r2SCAN+rVV10 gives NdPt2 (100) [Fd-3m] deposited on Ba3P4 (110) [Fdd2] (remark: this method failed a lab check: work of separation) a work of separation of 1.60 J/m².
DD-RSH-CAM gives Mg on La's site in pyrochlore La2Hf2O7 (space group Fd-3m) a transition level above valence band (+1/0) of 1.41 eV, a transition level below conduction band (+1/0) of 5.80 eV, a transition level above valence band (0/-1) of 1.74 eV and a transition level below conduction band (0/-1) of 5.47 eV.
HSE06 hybrid DFT gives C12H12CuN2O8 (space group P-1) a sizes of the largest moments within atomic spheres (Cu) of 0.76 μB.
r2SCAN+U gives BeMnF6 (space group Cc) a bulk modulus of 23 GPa.
r2SCAN+rVV10 gives Ac2SiI2 (space group R-3m) (at 300 K) a median speed (heat carriers along the worst direction) of 0.68 km/s and a median lifetime (heat carriers along the worst direction) of 47 ps.
AMSET without the carriers' screening of phonons (r2SCAN's bands fitted to HSE06's, with spin-orbit coupling) gives orthorhombic silicon diarsenide a Seebeck coefficient with 10¹⁹ electrons per cm³ at 600 K by AMSET of -377 μV/K and a rate at which polar phonons scatter electrons in the pure crystal at 600 K of 13.7 per ps.
HISS+SOC gives Sc4GaAs5 (space group Imm2) a calculated smallest direct gap of 2.273 eV and a hole mass (harmonic mean over directions) of 1.053 m_e.
HSE06 hybrid DFT gives Sr3Ga2SnSi (space group Imm2) a lowest optical phonon at the zone centre (negative if imaginary) of 58.05 cm⁻¹.
r2SCAN+rVV10 predicts that Bi2HgF12 (space group P-1) has an electron mass within layers of 0.68 m_e, an electron density of states mass of 0.67 m_e, an effective density of conduction states at 300 K of 1.4e+19 per cm³, a distance to the next conduction band of 1.05 eV, a hole mass of 14 m_e and a hole mass within layers of 11 m_e.
r2SCAN+rVV10 gives germane (space group P212121) an energy above hull of 104 meV/atom, a cohesive energy of 2.58 eV/atom and a density of 1.98 g/cm³.
MACE-MPA-0 (machine-learned potential) gives an In atom occupying a Zn lattice site in ordered Mg2.5Zn0.5Ga (space group P63/mmc) (1-in-6 replacement) a substitution energy of 0.36 eV.
r2SCAN meta-GGA gives Mg2Au3Ga (space group P-3m1) an elastic constant (C11) of 142 GPa, an elastic constant (C12) of 81.9 GPa, an elastic constant (C13) of 72.5 GPa, an elastic constant (C33) of 137 GPa, an elastic constant (C44) of 12.7 GPa and an elastic constant (C14) of 14.1 GPa.
HSE06 hybrid DFT predicts that CuSbTeSe (space group P21/m) has a calculated least direct gap of 1.10 eV, a calculated band gap with spin-orbit coupling of 0.77 eV, a density of 6.06 g/cm³ and an energy above competing phases of 8 meV/atom.
r2SCAN+U+rVV10 gives NiNpCl6 (space group P-31m) a mean Bader basin volume (Ni) of 10.1 Å³, a mean Bader basin volume (Np) of 18.5 Å³ and a mean Bader basin volume (Cl) of 30.5 Å³.
r2SCAN+rVV10 predicts that glassy Sn–Ge–As–Te (15 at.% Sn, 20 at.% Ge, 30 at.% As and 35 at.% Te) (remark: a learned potential made the glass) has a density of 5.53 g/cm³.
r2SCAN+U predicts that NaFeP2O7 (space group P21/c) has an elastic constant (C44) of 68.7 GPa, an elastic constant (C55) of 40.0 GPa, an elastic constant (C66) of 50.5 GPa, an elastic constant (C15) of -5.2 GPa, an elastic constant (C25) of -8.6 GPa and an elastic constant (C35) of 4.0 GPa.